Simulation summary

According to r2SCAN+rVV10 shifted to the HSE06 gap, InSbBr6 in C2 has a refractive index at long wavelengths of 2.21, an electronic permittivity of 4.87, a refractive index at 589 nm of 2.34, a birefringence at long wavelengths of 0.049, a birefringence at 589 nm of 0.057 and a Abbe number of 12.

At the DFT (r2SCAN) level, PaTcIn in C2/m shows a mean Bader charge (Pa) of 1.18 e, a mean Bader charge (Tc) of -0.93 e and a mean Bader charge (In) of -0.25 e.

At the DFT (r2SCAN) level, Ru-99 Moessbauer spectrometry of orthorhombic perovskite PbRuO3 in Pnma shows an isomer shift against Ru metal (Ru) of -0.39 mm/s.

At the DFT (r2SCAN) level, SrLi6Zn4 in P-6m2 shows a formation energy of -0.1 eV per atom.

At the DFT (r2SCAN) level, SrZnGa in Imm2 shows an interband ε2 (0.5 eV) of 17, an interband ε2 (0.75 eV) of 27, an interband ε2 (1 eV) of 45, an interband ε2 (1.25 eV) of 26, an interband ε2 (1.5 eV) of 20 and an interband ε2 (2 eV) of 27.

At the DFT (LDA) level, a Hg dopant on a Tl site (Hg(Tl)) in NaTl2AlF6 in Fm-3m (1 in 8) (remark: doubtful: it includes the strain energy of another functional's geometry) shows a substitution energy of 2.5 eV.

At the DFT (r2SCAN) level, BaZn3V2O8(OH)2 in R-3m shows a hole mass (in the ab plane) of 1.9 m_e and a hole mass (along c) of 16 m_e.

According to DFT (r2SCAN), the NbW2Mo4 (110) surface in Fmmm (6.4 Å film) has a mean distance to the nearest neighbour of 2.613 Å, a distance between the film's outermost nuclei of 5.035 Å and a shortest distance between two atoms of 2.575 Å.

According to hybrid DFT (HSE06), Sc2(HPO3)3 in P63/m has a calculated least direct gap of 6.80 eV and a calculated band gap with spin-orbit coupling of 6.77 eV.

At the DFT (r2SCAN) level, TlHIF7 in P-1 shows an electron mass (at 17° from [1−10]) of 2.1 m_e, an electron mass (at 17° from [110]) of 3.4 m_e and an electron mass (at 18° from the normal to the ab plane) of 7.2 m_e.

According to r2SCAN+rVV10, a neutral Bi vacancy (V(Bi)) in MgNi2Bi4 in Cmcm (site 8f at 0 0.44 0.62, Bi-rich) has a formation energy of 1.4 eV.

According to MACE-MPA-0 (machine-learned potential), Pd3Si in Pm-3m (on the lattice of Ni3Si) has a lowest optical phonon at the zone centre (negative if imaginary) of 211.1 cm⁻¹.

According to r2SCAN+rVV10, ZrSnTe in I4/mmm has a formation energy of -0.7 eV per atom.

According to r2SCAN+rVV10, NaBiSn2Br8 in P2/m has a mean Bader basin volume (Na) of 9.7 Å³, a mean Bader basin volume (Bi) of 22.2 Å³, a mean Bader basin volume (Sn) of 23.5 Å³ and a mean Bader basin volume (Br) of 40.1 Å³.

According to DFT (r2SCAN), the (21-31) surface of GdRu3B2 in P6/mmm has a work function of 3.9 eV.

According to r2SCAN shifted to the HSE06 gap, Ga2S3 in P6122 has a refractive index at 589 nm (across c) of 2.50 and a refractive index at 589 nm (along c) of 2.37.

At the DFT (r2SCAN) level, Cu2BeSiS4 in I-42m shows a strongest Raman line of 378 cm-1, a strongest Raman line percent of area of 40, a strongest Raman line efficiency of 1300 ×10⁻⁹ per cm per sr, a total Raman efficiency of 3300 ×10⁻⁹ per cm per sr and a mean electronic permittivity of 6.58.

At the rSCAN level, TlNbF8 in Amm2 shows an electron effective mass of 0.50 electron masses.

At the r2SCAN+rVV10 level, Sn-119 Moessbauer spectrometry of NaAgSnCl6 in P-31c shows an isomer shift against CaSnO3 or SnO2 (Sn) of 0.78 mm/s, a quadrupole splitting (Sn) of -0.02 mm/s, a field gradient Vzz (Sn) of 0.27 ×10²¹ V/m² and a field gradient's asymmetry (Sn) of 0.00.

According to r2SCAN+U, ZnNi3O4 in Pm-3m has a density of 6.83 g/cm³ and an energy above competing phases of 28 meV/atom.

At the DFT (r2SCAN) level, Hg3HfSe2F6 in P-3m1 shows a field gradient Vzz (F) of 3.52 ×10²¹ V/m² and a field gradient's asymmetry (F) of 0.59.

At the DFT (r2SCAN) level, Mn2As in Pnma shows a magnetisation of 0.24 T and a spin polarisation at Fermi level of 44 %.

According to r2SCAN+rVV10, La3CuSnSe7 in P63 (at 600 K) has a lattice thermal conductivity of 0.72 W/(m K), an isotopically pure lattice thermal conductivity of 0.72 W/(m K), a lattice thermal conductivity in 100 nm grains of 0.61 W/(m K), a lattice thermal diffusivity of 0.46 mm²/s, an isochoric heat capacity of 1.57 MJ/(m³ K) and a heat capacity weighted anharmonic linewidth percent of frequency of 4.8.

At the r2SCAN + SOC level, Ta2PdSe2S4 in C2/m (remark: The undoped crystal's own electrons and holes change the coefficient by 10 μV/K or more up to 10²⁰ per cm³ at 300 K, up to 10²⁰ at 600 K and up to 10²¹ at 900 K, and the second set's often at heavier doping and lower temperature too. Those values, of which some even have their sign reversed, hang on the overlap, and on giving electrons and holes the same relaxation time. r2SCAN can close a real gap. HSE06 gives these bands no gap) shows a undoped conductivity over relaxation time (third, 300 K) of 2.2 ×10¹⁸ per Ω m s, a undoped conductivity over relaxation time (third, 600 K) of 2.2 ×10¹⁸ per Ω m s and a undoped conductivity over relaxation time (third, 900 K) of 2.3 ×10¹⁸ per Ω m s.

At the DFT (r2SCAN) level, Ag2BeGeSe4 in I-4 shows a magnetic moment of 0.0 μB per atom.

According to DFT (r2SCAN), TiNbRu2 in Cmcm has a formation energy of -0.5 eV per atom.

At the r2SCAN+rVV10 level, Li2PbThBr8 in P-1 shows an energy above hull of 58 meV/atom, a cohesive energy of 3.65 eV/atom, a density of 4.68 g/cm³ and a formation energy with spin-orbit coupling of -1.582 eV/atom.

At the DFT (r2SCAN) level, largely disordered Ca3W in contact with a-ZrO2, with 7 interfacial O atoms per nm² (remark: a learned potential made the glass) shows a work function of the parted electrode of 3.033 eV.

According to DFT (r2SCAN), VCoAs in Pnma (at 300 K) has a lattice thermal conductivity within one 100 nm grain (a) of 9.4 W/(m K), a lattice thermal conductivity within one 100 nm grain (b) of 10 W/(m K) and a lattice thermal conductivity within one 100 nm grain (c) of 10 W/(m K).

At the DFT (r2SCAN) level, Y5Co2B6 in R-3m shows a wavelength (dip in reflectance) of 720 nm and a reflectance (dip in reflectance) of 44 %.

According to DFT (r2SCAN), Fe3GaSi2 in P212121 has a bulk modulus of 173 GPa.

At the r2SCAN+rVV10 level, CoFeSe3 in C2/c (remark: the magnetic order is undecided) shows a largest atomic moment of 3.30 μB, a magnetisation of 0.13 T, a size of the spin polarisation at Fermi level of 10 % and a lead of parallel spins over the best other order of -141.4 meV per magnetic atom.